Simulation summary

r²SCAN predicts that Al₆MgRu₅ in Immm, #71 has a resistivity times mean free path along worst axis of 29.4 ×10⁻¹⁶ Ω m². r2SCAN+rVV10 gives NaHf2Te4 in P2/m a resistivity times mean free path along worst axis of 431 ×10⁻¹⁶ Ω m². r²SCAN gives Fe10Al6B in P-31m a resistivity times mean free path along worst axis of 17.0 ×10⁻¹⁶ Ω m² and a spin polarisation of current of 51 %. r2SCAN+rVV10 gives BaCaN in P3m1, #156 a resistivity times mean free path along worst axis of 225 ×10⁻¹⁶ Ω m². r²SCAN predicts that ScMnP in P-62m has a resistivity times mean free path along worst axis of 69.6 ×10⁻¹⁶ Ω m² and a spin polarisation of current of -3 %. r²SCAN predicts that Sn₃Y in I4/mmm, #139 has a resistivity times mean free path along worst axis of 13.3 ×10⁻¹⁶ Ω m². r²SCAN gives CuRuZn₄ in Cmmm, #65 a resistivity times mean free path along worst axis of 21.8 ×10⁻¹⁶ Ω m². r²SCAN gives Ag₂Ca₈Rh in C2/m, #12 a resistivity times mean free path along worst axis of 24.6 ×10⁻¹⁶ Ω m². r²SCAN gives CaAu4In2Al in R-3m a resistivity times mean free path along worst axis of 22.9 ×10⁻¹⁶ Ω m². r²SCAN predicts that Ge₃La₂Li₂ in Cmcm, #63 has a resistivity times mean free path along worst axis of 173 ×10⁻¹⁶ Ω m². r²SCAN predicts that C₂Cr₃ in R-3c, #167 has a resistivity times mean free path along worst axis of 26.6 ×10⁻¹⁶ Ω m². r²SCAN gives RuV₂ in Cmcm, #63 a resistivity times mean free path along worst axis of 10.6 ×10⁻¹⁶ Ω m². r²SCAN gives Ni₆TiV in P-6m2, #187 a resistivity times mean free path along worst axis of 27.0 ×10⁻¹⁶ Ω m² and a spin polarisation of current of 32 %. r²SCAN predicts that C₃ScTiW₂ in Cm, #8 has a resistivity times mean free path along worst axis of 23.2 ×10⁻¹⁶ Ω m². r²SCAN gives CaScFe2Si2C in Cm a resistivity times mean free path along worst axis of 72.3 ×10⁻¹⁶ Ω m² and a spin polarisation of current of -16 %. r²SCAN gives GdCr2Si2 in I4/mmm a resistivity times mean free path along worst axis of 23.5 ×10⁻¹⁶ Ω m² and a spin polarisation of current of -7 %. r²SCAN predicts that ScHf4S8 in R-3m has a resistivity times mean free path along worst axis of 43.0 ×10⁻¹⁶ Ω m². r²SCAN gives AgAl₃Gd₂ in R-3m, #166 a resistivity times mean free path along worst axis of 24.9 ×10⁻¹⁶ Ω m². r²SCAN predicts that In₅RhZr in P4/mmm, #123 has a resistivity times mean free path along worst axis of 28.6 ×10⁻¹⁶ Ω m². r²SCAN predicts that GaSn₂Y₈ in C2/m, #12 has a resistivity times mean free path along worst axis of 45.2 ×10⁻¹⁶ Ω m² and a spin polarisation of current of 4 %. r²SCAN gives Ag₂Au₂La in I4/mmm, #139 a resistivity times mean free path along worst axis of 20.0 ×10⁻¹⁶ Ω m². r²SCAN predicts that La₆Ru₃Te in P2₁/m, #11 has a resistivity times mean free path along worst axis of 62.1 ×10⁻¹⁶ Ω m². r²SCAN predicts that LaY2Au6 in Immm has a resistivity times mean free path along worst axis of 26.2 ×10⁻¹⁶ Ω m². r²SCAN predicts that Au₂RhSr₆ in P2₁/c, #14 has a resistivity times mean free path along worst axis of 69.5 ×10⁻¹⁶ Ω m². r²SCAN gives AgAu₅Zn₄ in P4/mmm, #123 a resistivity times mean free path along worst axis of 12.0 ×10⁻¹⁶ Ω m². r²SCAN gives WRh5Pt2 in I4/mmm a resistivity times mean free path along worst axis of 14.3 ×10⁻¹⁶ Ω m². r²SCAN gives GaPt₂SrZn in I-4m2, #119 a resistivity times mean free path along worst axis of 15.7 ×10⁻¹⁶ Ω m². r²SCAN gives Mn₃Ta in P3m1, #156 a resistivity times mean free path along worst axis of 49.2 ×10⁻¹⁶ Ω m². r2SCAN+rVV10 predicts that OPaTe in P4/nmm, #129 has a resistivity times mean free path along worst axis of 112 ×10⁻¹⁶ Ω m² and a spin polarisation of current of 68 %. r2SCAN+rVV10 predicts that CuNb2Se4 in P3m1 has a resistivity times mean free path along worst axis of 457 ×10⁻¹⁶ Ω m². r²SCAN predicts that Pd₂SbTe in P-6m2, #187 has a resistivity times mean free path along worst axis of 12.8 ×10⁻¹⁶ Ω m². r²SCAN predicts that UScTc2 in P4/mmm has a resistivity times mean free path along worst axis of 11.7 ×10⁻¹⁶ Ω m² and a spin polarisation of current of -6 %.